First-principles data

SnGa₂Ir₂RhY₃ (No. 38), 193Ir nuclear gamma resonance (NGR) spectrum by r2SCAN -> isomer shift at Ir nuclei with respect to a metallic Ir absorber 1.50 mm/s
HfTl₂I₂Br₄ (No. 12) by r2SCAN+rVV10 -> electric field gradient Vzz at I 16.6 ×10²¹ V/m², ηQ(I) 0.08, size of the I NMR quadrupolar coupling CQ 276 MHz, highest-frequency I NQR line 82.8 MHz, electric field gradient Vzz at Br 10.1 ×10²¹ V/m², ηQ(Br) 0.26
Ag₄Pt₄Pd (No. 139) by r2SCAN -> 4d orbital population per Pd atom (occupied states) 9.4, band center ε_4d − EF of occupied Pd states -2.06 eV, 5d orbital population per Pt atom (occupied states) 9.1, band center ε_5d − EF of occupied Pt states -2.64 eV, 4d orbital population per Ag atom (occupied states) 9.8, band center ε_4d − EF of occupied Ag states -4.28 eV
InZnF₃ (No. 194) by r2SCAN -> mass density 5.45 g/cc, decomposition energy (negative if stable) 72 meV per atom, cohesive energy of the solid 3.53 eV atom⁻¹
Sr3GeO (Pnma) by MGGAC -> calculated E_gap 0.95 eV
La2Y4Sn3O2 (I4/mmm) by r2SCAN -> La 5d PDOS at EF (states/eV/La atom) 0.71, La 4f PDOS at EF (states/eV/La atom) 0.084, Y 4d PDOS at EF (states/eV/Y atom) 0.61, Sn 5s PDOS at EF (states/eV/Sn atom) 0.004, Sn 5p PDOS at EF (states/eV/Sn atom) 0.17, O 2p PDOS at EF (states/eV/O atom) 0.031
BaP₄Te₂ (No. 62), 600 K by r2SCAN+rVV10 -> cutoff frequency for 50% of the phonon heat transport 68 cm^-1, cutoff frequency for 90% of the phonon heat transport 188 cm^-1
HfSe (P-6m2) by r2SCAN -> shear modulus of elasticity 82.6 GPa, E-modulus 206 GPa
ScVFe2 (P4/mmm) by r2SCAN -> Sc 3d PDOS at EF (states/eV/Sc atom) 0.46, V 3d PDOS at EF (states/eV/V atom) 0.49, Fe 3d PDOS at EF (states/eV/Fe atom) 0.87
InHgAsSe (No. 160) by r2SCAN+rVV10 -> arithmetic mean of the phonon frequencies 124 cm^-1, Debye temperature θD from the average phonon frequency 238 K, maximum phonon gap width Δω_max 17 cm^-1, phonon zero-point energy EZP 23.1 meV per atom, specific heat capacity at constant volume cV (T = 298 K) 0.204 J/g·K
NiRu₂Mo (No. 123) by HSE03 -> lowest ω_opt(Γ) (< 0 if imaginary) 94.12 cm^-1
α-PdCl₂ by r2SCAN+rVV10 -> mean Pd Bader volume 18.4 Å³, mean Cl Bader volume 24.5 Å³
BiPdCe (No. 216) by r2SCAN+rVV10 -> C11 140 GPa, C12 51.2 GPa, C44 32.5 GPa
AgCO₂ (No. 14) by r2SCAN -> b-axis hole effective mass 2.1 m0, hole effective mass at 19° from the normal to the ab plane 3.5 m0, hole effective mass mh* at 19° from [100] 5.3 m0
LN-type SnZnO₃, hole transport by HSE06 + spin-orbit coupling -> absolute Seebeck coefficient S(T = 300 K) at doping level N = 1e+18 cm⁻³ 763 μV K⁻¹, absolute Seebeck coefficient S(T = 300 K) at doping level N = 1e+19 cm⁻³ 564 μV K⁻¹, absolute Seebeck coefficient S(T = 300 K) at doping level N = 1e+20 cm⁻³ 366 μV K⁻¹, absolute Seebeck coefficient S(T = 300 K) at doping level N = 1e+21 cm⁻³ 172 μV K⁻¹
Ga₃PtSc₃ (No. 12) by r2SCAN -> volume-normalized absorption cross section of a small nanosphere in water (400–700 nm) 20 μm²/μm³, volume-normalized absorption cross section of a small nanosphere in water (700–1350 nm) 5.7 μm²/μm³
a-Al₂O₃–SiO₂ (62.6 mol% Al₂O₃, 37.4 mol% SiO₂) by r2SCAN+rVV10 (remark: a learned potential made the glass; this method failed its lab check; its conductivities tend to be low) -> κAF at 100 K 0.504 W/(m K), κAF at 150 K 0.791 W/(m K), κAF at 200 K 1.01 W/(m K), κAF at 250 K 1.18 W/(m K), κAF at 400 K 1.45 W/(m K), κAF at 500 K 1.54 W/(m K)
Al₃Pd₂Ir (No. 123) by r2SCAN -> Fermi-level DOS including spin-orbit effects 0.24 per eV per atom
Cs4Na2BiP (P-6m2) by r2SCAN+rVV10 -> calculated lowest direct bandgap including spin-orbit interaction 0.18 eV
RhCuGa2 (Cmme) by r2SCAN -> reflectance (λ = 450 nm) 54 %, reflectance (λ = 550 nm) 54 %, reflectance (λ = 633 nm) 56 %, reflectance (λ = 650 nm) 56 %
FeLi₄N₂ (No. 2) by r2SCAN -> θCW -1190 K
SnYLi (No. 62) by HSE06 -> calculated E_gap 0.00 eV
ordered ZnS₀.₈Te₀.₂ (No. 82), (100)-oriented surface, 13.0 Å thick by HISS -> calculated E_gap 3.03 eV
ZnIrLa (No. 62) by r2SCAN -> ΔEf -0.68 eV atom⁻¹
Hf₁₅Ba₁₆TeO₄₈ (No. 160) by derived from HSE06, and from the study of self-trapping (r2SCAN, with the carrier's self-interaction removed), with any spin-orbit correction -> calculated Eg (incl. any SOC shift) − STH level depth 1.03 eV
V₂Ga₅/GaAs(100) Schottky junction by r2SCAN with HSE06 band edges (remark: this method failed its lab check) -> Schottky barrier height for electrons 0.68 eV, Schottky barrier height for holes 0.54 eV
ScMnCoC2 (I-4m2) by r2SCAN -> reflectance (λ = 450 nm) 37 %, reflectance (λ = 550 nm) 52 %, reflectance (λ = 633 nm) 51 %, reflectance (λ = 650 nm) 51 %
Pt₃Ge₂Te (No. 62), (021)-oriented surface by r2SCAN+rVV10 (remark: perhaps lowered by a distortion) -> γ_surf 0.95 J/m^2
Mo₄Cu₃O₁₂ (No. 148) by r2SCAN+U -> 3d orbital population per Cu atom (occupied states) 9.3, copper 3d band centre (filled states only, valence band top at zero) -2.40 eV, 4d orbital population per Mo atom (occupied states) 3.6, molybdenum 4d band centre (filled states only, valence band top at zero) -4.52 eV, 2p orbital population per O atom (occupied states) 4.9, oxygen 2p band centre (filled states only, valence band top at zero) -4.56 eV
Pb₂SrTe₃ (No. 164) by LDA -> hole conductivity effective mass (directional harmonic mean) 0.202 m0, modulus of rigidity (Hill average) 25.18 GPa, Hill-averaged Young's modulus 63.82 GPa, C11 77.11 GPa, C12 21.80 GPa
Cs2UO2(P2O7) (Pmmn), V on U's site by r2SCAN with HSE06 band edges -> ZPL (e⁻ capture at q = 0) 2.89 eV, dFC (electron capture, initial charge state 0) 0.65 eV, mean phonon energy Eph for capture of an electron by the 0 charge state 81 meV, peak emission energy Eem for electron capture at charge 0 (if radiative) 2.25 eV, FWHM at room temperature of the luminescence from electron capture by a centre of charge 0 0.56 eV
SnUTe (No. 129) by r2SCAN+rVV10 -> CIE 1976 lightness 66, CIELAB a* 5, b* coordinate in CIELAB colour space -1, C* 5